Computed values

Crystal  Space group  System  Functional  Remark  Calculated Eg [eV]
tetragonal La4Au2O  I4/mmm  -  HSE12s  -  0.00
AgMgGe2O6  C2/c  -  HSE06 hybrid DFT  -  1.96
tetragonal LaMnAl6  P4/mmm  keeping the SrMnAl6 lattice  HSE06 hybrid DFT  -  0.00
ZnBeTe2  Pna21  -  r2SCAN meta-GGA  -  2.36
hexagonal CaZnGa  P6_3/mmc  0.5 GPa  HSE06 hybrid DFT  -  0.00
cubic Zr15Ru  Pm-3m  -  PBEsol+DMFT  -  0.00
trigonal potassium indium double tungstate (KInW2O8)  P-3m1  -  GW (G0W0@r²SCAN)  -  6.92
K2Np3SnS8  R3m  -  HSE06 hybrid DFT  -  1.98
orthorhombic NaScP2S6  Fdd2  -  HSE06 hybrid DFT  -  3.76
La3WO7  Cmcm  -  HSE06 hybrid DFT  -  1.08
tetragonal BaPdGe2Si  I4mm  -  HSE06 hybrid DFT  -  0.00
monoclinic RbSmGeS4  P2_1/m  -  r²SCAN+rVV10  4f levels left out  2.50
monoclinic KNaGdScS4  P2_1/c  -  HSE06 hybrid DFT  -  2.99
trigonal Sc2O2Se  P-3m1  -  PBEsol+U  -  0.96
rhombohedral CaBi2O3(TeO3)  R3  -  HSE06 hybrid DFT  -  3.38
trigonal RbHgInF6  P312  keeping the RbHgScF6 lattice  HSE06 hybrid DFT  -  4.99
monoclinic RbInAs4  C2  -  HSE06 hybrid DFT  -  1.76
Cs2LiNbSe4  Fddd  -  HSE06 hybrid DFT  -  2.69
monoclinic Ag2CdGeTe3Se  Cm  -  HSE06 hybrid DFT  -  0.56
orthorhombic MgScZrS4  Imma  -  HSE06 hybrid DFT  -  0.00
cubic GdGa15As16  I-43m  -  HSEsol  -  1.37
rhombohedral CdZn4S2Te3  R3m  (10-10)-plane biaxial strain: +1.6%  HSE06 hybrid DFT  -  1.17
monoclinic Sc5PSe5  C2/m  -  HSE06 hybrid DFT  -  0.00
trigonal MgRuCl6  P-31m  -  HSE06 hybrid DFT  -  1.86